Calculated properties

monoclinic Na2CuP4O12 (C2/c, No. 15)
functional: r2SCAN+U
Curie temperature T_C: 0.061 K
mean-field transition temperature T_MF: 0.14 K
Weiss temperature: 0.14 K
energy width of the spin-wave spectrum: 0.13 meV
spin-wave stiffness: 0.16 meV Å²
exchange stiffness constant: 0.00 pJ/m

V12Co (R-3m)
functional: r2SCAN
Curie temperature T_C: 283 K
mean-field transition temperature T_MF: 595 K
Weiss temperature: -590 K

monoclinic NaCrVSe4 (Pm, No. 6)
functional: r2SCAN
Curie temperature T_C: 273 K
mean-field transition temperature T_MF: 439 K
Weiss temperature: 347 K
energy width of the spin-wave spectrum: 276 meV
spin-wave stiffness: 166 meV Å²
exchange stiffness constant: 1.6 pJ/m

monoclinic ordered ZnW0.5Mo0.5O3 (P21/c, No. 14)
functional: r2SCAN+U
Curie temperature T_C: 81 K
mean-field transition temperature T_MF: 123 K
Weiss temperature: 79 K
energy width of the spin-wave spectrum: 82 meV
spin-wave stiffness: 62 meV Å²
exchange stiffness constant: 0.92 pJ/m

cubic Ba2YIrO6 (Fm-3m, No. 225)
functional: r2SCAN
Curie temperature T_C: 256 K
mean-field transition temperature T_MF: 332 K
Weiss temperature: 332 K
energy width of the spin-wave spectrum: 125 meV

triclinic Ag7CoF12 (P-1, No. 2)
functional: r2SCAN+U
Curie temperature T_C: 23 K
mean-field transition temperature T_MF: 106 K
Weiss temperature: -70 K
energy width of the spin-wave spectrum: 40 meV

trigonal Ba3ZnFe2O9 (P-3m1, No. 164)
functional: r2SCAN
Curie temperature T_C: 92 K
mean-field transition temperature T_MF: 145 K
Weiss temperature: 145 K
energy width of the spin-wave spectrum: 58 meV

NbVMoFe (F-43m)
functional: r2SCAN
Curie temperature T_C: 867 K
mean-field transition temperature T_MF: 1050 K
Weiss temperature: -716 K
energy width of the spin-wave spectrum: 831 meV

tetragonal Pd6PtAg (P4/mmm, No. 123)
functional: r2SCAN
Curie temperature T_C: 296 K
mean-field transition temperature T_MF: 380 K
Weiss temperature: 377 K
energy width of the spin-wave spectrum: 781 meV

monoclinic CsCr2SnO8 (C2/m, No. 12)
functional: r2SCAN
Curie temperature T_C: 52 K
mean-field transition temperature T_MF: 129 K
Weiss temperature: 129 K
energy width of the spin-wave spectrum: 234 meV